Calculated properties

TaCo3CuAs4 [Pm] was studied in r²SCAN+rVV10, where its ΔE vs. competing phases equals 56 meV per atom and its cohesive energy (E_coh) equals 4.67 eV/atom.
hexagonal Cr6Ga3CN2 [No. 193] was studied in DFT-r2SCAN, where its ΔE vs. competing phases equals 17 meV per atom and its D(EF) equals 0.54 per eV per atom.
Heusler Au2ZrIn [Fm-3m] was studied in DFT-r2SCAN (remark: with spin-orbit coupling), where its ΔE vs. competing phases equals 41 meV per atom.
rhombohedral PbNdMgTaO6 [No. 146] was studied in DFT-r2SCAN (remark: with spin-orbit coupling), where its ΔE vs. competing phases equals 47 meV per atom.
Within DFT-r2SCAN, monoclinic Li6InN3 [No. 12] is found to have a ΔE vs. competing phases of 7 meV per atom.
Within r²SCAN+rVV10, triclinic ZnGaSi2P4 [No. 1] is found to have a ΔE vs. competing phases of 26 meV per atom.
trigonal RbNaNb2Se4 [No. 164] was studied in r²SCAN+rVV10, where its ΔE vs. competing phases equals 33 meV per atom.
Sr6CaBi2F10 [I4/mmm] was studied in DFT-r2SCAN, where its ΔE vs. competing phases equals 7 meV per atom.
ZnAl2Si2 [Pmma] was studied in DFT-r2SCAN, where its ΔE vs. competing phases equals 33 meV per atom, its cohesive energy (E_coh) equals 3.57 eV/atom and its D(EF) equals 0.20 per eV per atom.
monoclinic Ni3Fe5AlCr3O15N [No. 8] was studied in DFT-r2SCAN, where its ΔE vs. competing phases equals 24 meV per atom.
Within DFT-r2SCAN, CeSi [I41/amd] is found to have a ΔE vs. competing phases of 25 meV per atom and a D(EF) of 0.51 per eV per atom.